Simulation summary

## Ru(10-10)/AlN(10-10) interface, fit 2
r²SCAN+rVV10 with HSE06 band edges results
remark: this method failed a lab check: a barrier's change between two metals on one substrate
n-type barrier height: 3.10 eV
p-type barrier height: 2.54 eV

## InAl2GaP2Sb2 (Pm)
DFT (r2SCAN) results
formation energy: -0.4 eV per atom

## hexagonal IrRhB₂ (P-6m2)
DFT (r2SCAN) results
bulk modulus: 310 GPa

## a-Zr-Bi-O (cation ratio Zr:Bi = 60:40)
r²SCAN+rVV10 results
remark: a learned potential made the glass; this method failed its lab check; its conductivities tend to be low
vibrational thermal conductivity at 600 K in the Allen–Feldman model: 0.829 W/m·K

## rhombohedral IrLa₆O₁₂ (R-3), temperature: 300, mass of: La, mass: 45.0
Boltzmann equation in r²SCAN, with La's mass set to 45 results
remark: without scattering by spins
r2SCAN Boltzmann-transport lattice thermal conductivity κ_lat at 300 K, averaged over x, y and z, with the mass of one element artificially changed: 4.29 W/m·K
phonon thermal conductivity κph in the highest-κ direction at 300 K, from the Boltzmann equation with r2SCAN and a modified mass for one element: 4.84 W/m·K
lowest directional κL at 300 K (r2SCAN, phonon BTE, mass of one element altered): 4.02 W/m·K
r2SCAN-BTE phonon thermal conductivity anisotropy factor (highest/lowest direction) at 300 K after changing the atomic mass of one element: 1.21
r2SCAN BTE isotope-pure κph at T = 300 K, averaged over directions, with one element assigned a different mass: 4.30 W/m·K
r2SCAN phonon thermal conductivity in the a direction at 300 K from Boltzmann transport theory with one element's mass artificially altered: 4.02 W/m·K

## tetragonal BeHgS₂ (I-42d)
QSGW with the vertex results
fundamental gap from vertex-corrected quasiparticle self-consistent GW: 2.96 eV
minimum direct band gap from QSGW with vertex corrections: 2.96 eV

## tetragonal thorium diantimonide (P4/nmm)
r²SCAN+rVV10 results
Th 6d partial density of states at the Fermi level per eV per Th atom: 0.13
Th 5f partial density of states at the Fermi level per eV per Th atom: 0.18
Sb 5s partial density of states at the Fermi level per eV per Sb atom: 0.022
Sb 5p partial density of states at the Fermi level per eV per Sb atom: 0.31

## trigonal IrCrFeO₆ (P-31c)
r²SCAN+U results
one-dimensional rms displacement of Fe atoms at 0 K: 0.041 angstrom
one-dimensional rms displacement of Cr atoms at 0 K: 0.039 angstrom
one-dimensional rms displacement of Ir atoms at 0 K: 0.026 angstrom
one-dimensional rms displacement of O atoms at 0 K: 0.052 angstrom